Calculated properties

Task: estimate the DFT-r2SCAN result for orthorhombic CoNi₂S₄ [Imma, no. 74].
Answer: mean interband ε2 from 800 to 2500 nm 27

Task: estimate the DFT-r2SCAN result for trigonal In₂Cu₂Mg [P3̄m1, no. 164].
Answer: mean interband ε2 from 800 to 2500 nm 12

Q: What does r²SCAN+rVV10 give for trigonal HgRb₆O₂ [P3̄1m, no. 162]?
A: The mean interband ε2 from 800 to 2500 nm is 5.8.

Q: What does DFT-r2SCAN give for monoclinic Ga₃Ag₈ [C2/m, no. 12]?
A: The mean interband ε2 from 800 to 2500 nm is 36.

Task: estimate the DFT-r2SCAN result for Y4MgZnAl2 [R-3m].
Answer: mean interband ε2 from 800 to 2500 nm 21

Q: What does DFT-r2SCAN give for rhombohedral ordered LaIn₀.₂₅Ga₀.₇₅ [R3̄m, no. 166]?
A: The mean interband ε2 from 800 to 2500 nm is 38.

Q: What does DFT-r2SCAN give for orthorhombic V₃Ag₂TeS₆ [Amm2, no. 38]?
A: The mean interband ε2 from 800 to 2500 nm is 6.6.

Q: What does DFT-r2SCAN give for tetragonal Ga₂Mo₅Ti [P4̄m2, no. 115]?
A: The mean interband ε2 from 800 to 2500 nm is 56.

Q: What does DFT-r2SCAN give for orthorhombic InPt₄Sc₂Si [Amm2, no. 38]?
A: The mean interband ε2 from 800 to 2500 nm is 25.

Task: estimate the DFT-r2SCAN result for cubic Cu₂LiGe [Fm3̄m, no. 225].
Answer: mean interband ε2 from 800 to 2500 nm 6.2

Task: estimate the DFT-r2SCAN result for Ti4Mn3Ga [P4/mmm].
Answer: mean interband ε2 from 800 to 2500 nm 30

Task: estimate the DFT-r2SCAN result for monoclinic NbTa₂ScC₄ [P2/m, no. 10].
Answer: mean interband ε2 from 800 to 2500 nm 16